First-principles data

Formula; Symmetry; Theory; Result
zinc-blende TiC; F-43m; rev-vdW-DF2; "cell volume V (Z = 4) 104.9 Å³; volume per atom 13.11 Å³"
AgInTe2 (silver indium telluride); R-3m, no. 166; DFT-r2SCAN; "cell volume V (hexagonal axes) 326.5 Å³; number of formula units Z 3; volume per atom 27.21 Å³"
RhSb; P63/mmc; r²SCAN+rVV10; cell volume V (4 atoms) 75.84 Å³
Lu (lutetium); P63/mmc, no. 194; DFT-PBEsol; "cell volume V 55.05 Å³; number of atoms in the cell 2"
Zr2Pt9Sb; P4/mmm; DFT-r2SCAN; "cell volume V (12 atoms) 197.0 Å³; volume per atom 16.42 Å³"
LuSF; P4/nmm, no. 129; SevenNet-0+D3(BJ) (machine-learned potential); cell volume V (Z = 2) 90.05 Å³
NaB3O5 (sodium triborate); P21, no. 4; r²SCAN+rVV10; "cell volume V (18 atoms) 165.2 Å³; volume per atom 9.180 Å³"
TlAgHgSe3; Cm; r²SCAN+rVV10; cell volume V (Z = 2) 345.8 Å³